Calculated properties

According to r2SCAN, BeCuAgSiS4 (space group I-4) has a V/N of 17.9 A^3/atom.

At the r2SCAN level, a (11-20) slab of In3Al2N2P3 (space group No. 160) (5.7 Å thick film) shows an E_vac − E_VBM of 5.45 eV.

According to r2SCAN+rVV10, C19H15O2P (space group P-1) has a zz component of the P electric-field-gradient tensor in its principal axis system of -13.1 ×10²¹ V/m² and a ηQ(P) of 0.08.

According to r2SCAN, NbPd4Au (space group No. 12) has a modulus of elasticity in shear of 58.3 GPa, an E of 159 GPa, a Poisson's ratio σ of 0.37, a density ρ of 12.7 g/cm^3, a hydrostatic bulk modulus of 198 GPa and an elastic anisotropy index Aᵁ of 1.6.

According to r2SCAN, Bi5Cu4S10 (space group C2/m) (remark: metallic, and in good metals electrons carry most of the heat) has a ratio of bulk modulus to shear modulus of 2.28, a longitudinal elastic wave velocity (vl) of 3.50 km s⁻¹, a shear wave velocity of 1.84 km s⁻¹, a mean sound speed of 2.06 km s⁻¹, a θ_Debye of 218 K and a κph,min of 0.51 W/m-K.

According to r2SCAN, MnNi2 (space group No. 141) (remark: the magnetic order is undecided) has a max. atomic moment of 3.56 Bohr magnetons, a spontaneous magnetization of 1.65 T, an absolute value of the spin polarization at EF of 35 % and an energy of the lowest non-ferromagnetic order relative to the ferromagnetic state of 2 meV per magnetic atom.

At the r2SCAN level, MgBeSn2As4 (space group No. 82) shows a V/N of 24.8 A^3/atom.

At the PBEsol level, B2 NiAl (space group Pm-3m) shows a calculated band gap of 0.00 eV. In the lab, it shows a band gap of 0 eV (CsCl structure, metallic, no gap).